DFT results

CaBO2(OH) [P21/c], electrons by HSE06+SOC -> maximum PF/τ at room temperature 3.0 ×10¹⁰ W/(m K² s), maximum PF/τ at 600 K 8.5 ×10¹⁰ W/(m K² s), maximum PF/τ at 900 K 16 ×10¹⁰ W/(m K² s)
Zn3Al2SeS5 [R3, #146], negative charge carriers (e⁻) by r2SCAN+SOC -> maximum PF/τ at room temperature 12 ×10¹⁰ W/(m K² s), maximum PF/τ at 600 K 32 ×10¹⁰ W/(m K² s), maximum PF/τ at 900 K 48 ×10¹⁰ W/(m K² s)
MgZn2S3 [Cmc2_1, #36], valence-band holes by HSE06+SOC -> (PF/τ)_max (300 K, abs(S) ≥ 100 μV/K) 12 ×10¹⁰ W/(m K² s)
Cu2HfSe3 [C2/m, #12], negative charge carriers (e⁻) by HSE06+SOC -> (PF/τ)_max (300 K, abs(S) ≥ 100 μV/K) 6.4 ×10¹⁰ W/(m K² s)
AgBS2 [R3c, #161], negative charge carriers (e⁻) by r2SCAN+SOC -> maximum PF/τ at room temperature 14 ×10¹⁰ W/(m K² s), maximum PF/τ at 600 K 20 ×10¹⁰ W/(m K² s), maximum PF/τ at 900 K 21 ×10¹⁰ W/(m K² s)
Li3LaBi2 [P-3m1, #164], negative charge carriers (e⁻) by HSE06+SOC -> maximum PF/τ at room temperature 8.5 ×10¹⁰ W/(m K² s), maximum PF/τ at 600 K 28 ×10¹⁰ W/(m K² s), maximum PF/τ at 900 K 49 ×10¹⁰ W/(m K² s)
CaSn2O3 [Pnma, #62], valence-band holes by HSE06+SOC -> maximum PF/τ at room temperature 13 ×10¹⁰ W/(m K² s), maximum PF/τ at 600 K 27 ×10¹⁰ W/(m K² s), maximum PF/τ at 900 K 39 ×10¹⁰ W/(m K² s)
Ag3SbSe2S2 [C2, #5], negative charge carriers (e⁻) by r2SCAN+SOC (remark: The undoped crystal's own electrons and holes change the coefficient by 10 μV/K or more up to 10¹⁸ per cm³ at 900 K, and the second set's often at heavier doping and lower temperature too. Those values hang on the gap, and on giving electrons and holes the same relaxation time. r2SCAN usually makes a gap too narrow. HSE06 gives these bands a gap of 1.07 eV) -> (PF/τ)_max (300 K, abs(S) ≥ 100 μV/K) 1.7 ×10¹⁰ W/(m K² s), (PF/τ)_max (600 K, abs(S) ≥ 100 μV/K) 4.4 ×10¹⁰ W/(m K² s), (PF/τ)_max (900 K, abs(S) ≥ 100 μV/K) 12 ×10¹⁰ W/(m K² s)
BiSc3S6 [P21/m], electrons by HSE06+SOC -> maximum PF/τ at room temperature 4.2 ×10¹⁰ W/(m K² s), maximum PF/τ at 600 K 6.5 ×10¹⁰ W/(m K² s), maximum PF/τ at 900 K 7.2 ×10¹⁰ W/(m K² s)
6H-perovskite Ba3CaSb2O9, valence-band holes by r2SCAN+SOC (remark: The holes are so heavy that they may hop rather than move in bands, which the calculation assumes) -> maximum PF/τ at room temperature 8.9 ×10¹⁰ W/(m K² s), maximum PF/τ at 600 K 12 ×10¹⁰ W/(m K² s)
RhAsS [Pca2_1, #29], negative charge carriers (e⁻) by HSE06+SOC -> maximum PF/τ at room temperature 18 ×10¹⁰ W/(m K² s), maximum PF/τ at 600 K 56 ×10¹⁰ W/(m K² s), maximum PF/τ at 900 K 90 ×10¹⁰ W/(m K² s)
Sr2VN3 [C2/c, #15], valence-band holes by r2SCAN+SOC -> maximum PF/τ at room temperature 13 ×10¹⁰ W/(m K² s), maximum PF/τ at 600 K 22 ×10¹⁰ W/(m K² s), maximum PF/τ at 900 K 28 ×10¹⁰ W/(m K² s)
CuGaSiSe4 [I-4, #82], negative charge carriers (e⁻) by r2SCAN+SOC -> maximum PF/τ at room temperature 6.2 ×10¹⁰ W/(m K² s), maximum PF/τ at 600 K 21 ×10¹⁰ W/(m K² s), maximum PF/τ at 900 K 39 ×10¹⁰ W/(m K² s)
CeHf3O8 [P-1, #2], valence-band holes by HSE06+SOC -> maximum PF/τ at room temperature 10 ×10¹⁰ W/(m K² s), maximum PF/τ at 600 K 14 ×10¹⁰ W/(m K² s), maximum PF/τ at 900 K 16 ×10¹⁰ W/(m K² s)
beta-Na2S2, negative charge carriers (e⁻) by r2SCAN+SOC -> maximum PF/τ at room temperature 3.2 ×10¹⁰ W/(m K² s)
ZnGa2GeN4 [I-42m, #121], valence-band holes by r2SCAN+SOC -> maximum PF/τ at room temperature 22 ×10¹⁰ W/(m K² s), maximum PF/τ at 600 K 60 ×10¹⁰ W/(m K² s), maximum PF/τ at 900 K 93 ×10¹⁰ W/(m K² s)
Ba3P4O13 [P-1, #2], negative charge carriers (e⁻) by r2SCAN+SOC -> maximum PF/τ at room temperature 2.9 ×10¹⁰ W/(m K² s), maximum PF/τ at 600 K 7.9 ×10¹⁰ W/(m K² s), maximum PF/τ at 900 K 13 ×10¹⁰ W/(m K² s)
Cd3Zn2TeSe4 [Imm2, #44], negative charge carriers (e⁻) by r2SCAN+SOC -> maximum PF/τ at room temperature 1.2 ×10¹⁰ W/(m K² s), maximum PF/τ at 600 K 3.4 ×10¹⁰ W/(m K² s), maximum PF/τ at 900 K 6.2 ×10¹⁰ W/(m K² s)
SrCa(CO3)2 [Pmc21], holes by r2SCAN+SOC -> maximum PF/τ at room temperature 14 ×10¹⁰ W/(m K² s), maximum PF/τ at 600 K 22 ×10¹⁰ W/(m K² s), maximum PF/τ at 900 K 23 ×10¹⁰ W/(m K² s)
Ba2InSbO6 [Fm-3m], holes by r2SCAN+SOC -> maximum PF/τ at room temperature 32 ×10¹⁰ W/(m K² s), maximum PF/τ at 600 K 54 ×10¹⁰ W/(m K² s), maximum PF/τ at 900 K 62 ×10¹⁰ W/(m K² s)
La2Zr2O5Se2 [I4/mmm, #139], valence-band holes by r2SCAN+SOC -> (PF/τ)_max (900 K, abs(S) ≥ 100 μV/K) 16 ×10¹⁰ W/(m K² s)
ScSbTe3 [Pnma], holes by r2SCAN+SOC (remark: The undoped crystal's own electrons and holes change the coefficient by 10 μV/K or more up to 10¹⁸ per cm³ at 600 K and up to 10¹⁹ at 900 K, and the second set's often at heavier doping and lower temperature too. Those values hang on the gap, and on giving electrons and holes the same relaxation time. r2SCAN usually makes a gap too narrow. HSE06 gives these bands a gap of 0.95 eV) -> maximum PF/τ at room temperature 6.5 ×10¹⁰ W/(m K² s), maximum PF/τ at 600 K 13 ×10¹⁰ W/(m K² s), maximum PF/τ at 900 K 19 ×10¹⁰ W/(m K² s)
RbZn2(BO3)Cl2 [R32], holes by HSE06+SOC -> maximum PF/τ at room temperature 12 ×10¹⁰ W/(m K² s), maximum PF/τ at 600 K 19 ×10¹⁰ W/(m K² s), maximum PF/τ at 900 K 21 ×10¹⁰ W/(m K² s)
Ca2(CO3)F2 [Pbcn], electrons by r2SCAN+SOC -> maximum PF/τ at room temperature 13 ×10¹⁰ W/(m K² s), maximum PF/τ at 600 K 24 ×10¹⁰ W/(m K² s), maximum PF/τ at 900 K 28 ×10¹⁰ W/(m K² s)